First-principles data

Mo₂N (dimolybdenum nitride) (P-31m); PBEsol+DMFT; electronic specific heat coefficient Cel/T 5.628 mJ/(mol K²)